C$_{10}$H$_{15}$As$_5$Cu$_2$FeI$_2$ (P$\bar{1}$) by r2SCAN+rVV10 => conduction-band effective mass at 17° from [011] 5.3 m0, conduction-band effective mass at 14° from [1$\bar{1}$1] 14 m0, electron effective mass m* along a direction tilted 19° from the reciprocal axis a* 17 m0
Ca-Sc-Bi compound CaScBi (I4/mmm) by r2SCAN+rVV10 => wavelength of the dip in R(λ) 670 nm, minimum reflectance of the dip 27 %
SbTeBr (P3m1) by r2SCAN + spin-orbit coupling => valence-band spin-splitting energy 100 meV, valence-band linear Rashba/Dresselhaus spin-splitting coefficient 1.3 eV Å, spin-orbit-induced spin splitting in the conduction band 17 meV, k-linear conduction-band spin-splitting coefficient 0.73 eV Å
Sr$_2$GaSnS$_5$ (strontium gallium tin sulfide) (Cmc2$_1$) by r²SCAN => DOS(E$_F$) (with SOC) 0.39 per eV per atom
Sr-Rh-Cu compound SrRh$_3$Cu$_2$ (P6/mmm) by r²SCAN => plasma energy ħω_p 3.65 eV, root-mean-square Fermi velocity 3.93 ×10⁵ m/s, ρλ 15.9 ×10⁻¹⁶ Ω m², lowest plasma frequency ω$_p$ 2.64 eV, maximum plasma frequency 4.06 eV, electrical resistivity times electron mean free path (ρ·λ) for transport along the best axis 13.3 ×10⁻¹⁶ Ω m²
La4Ti3O12 (R-3) by r²SCAN => sum of the 0 K compliance matrix elements S$_{11}$ and S$_{12}$ 2.92 1/TPa, S$_{13}$ at 0 K -1.15 1/TPa, S$_{33}$ at 0 K 5.04 1/TPa
Sc$_5$SbTe$_4$ (R$\bar{3}$m) by r2SCAN+rVV10, with independent particles => film k at 365 nm 1.45, optical constant n of the film at a wavelength of 365 nm 2.75
Bi$_3$InS$_6$ (bismuth indium sulfide) (R3m), point defect $\mathrm{Va_{Bi}}$, 3a position (0, 0, 0), optimal growth conditions for forming this defect by r2SCAN+rVV10 with HSE06 band edges => E$_{form}$ at the VBM (q = -3) 3.22 eV
Mg2ZnSe2S (Cmc21), at 300 K by r²SCAN => force from third-order IFCs as % of that from second-order IFCs at classical thermal displacements 21, four-phonon share of heat-carrying phonon scattering in per cent 11, coherence contribution to lattice thermal conductivity in percent 1
c-indium sesquioxide, $\mathrm{Hf_{In}}$-$\mathrm{Hf_{In}}$ associate by PBE0 => E$_{bind}$ for $\mathrm{Hf_{In}}^{•}$ + $\mathrm{Hf_{In}}^{•}$ → ($\mathrm{Hf_{In}}$–$\mathrm{Hf_{In}}$)$^{••}$ (isolated defects minus complex) -0.30 eV
Zr$_{0.67}$Y$_{0.33}$ glass by r²SCAN (remark: a learned potential made the glass; some cells are partly ordered) => phonon heat capacity C$_v$(100 K) in the harmonic approximation 0.214 kJ/(kg K), phonon heat capacity C$_v$(150 K) in the harmonic approximation 0.245 kJ/(kg K), phonon heat capacity C$_v$(200 K) in the harmonic approximation 0.257 kJ/(kg K), phonon heat capacity C$_v$(250 K) in the harmonic approximation 0.264 kJ/(kg K), phonon heat capacity C$_v$(300 K) in the harmonic approximation 0.267 kJ/(kg K), phonon heat capacity C$_v$(400 K) in the harmonic approximation 0.271 kJ/(kg K)
KScH$_2$As$_2$O$_8$ (C2/c) by r²SCAN => mean net atomic charge of K from Bader analysis 0.89 e, mean net atomic charge of Sc from Bader analysis 2.20 e, mean net atomic charge of H from Bader analysis 0.64 e, mean net atomic charge of As from Bader analysis 2.86 e, mean net atomic charge of O from Bader analysis -1.26 e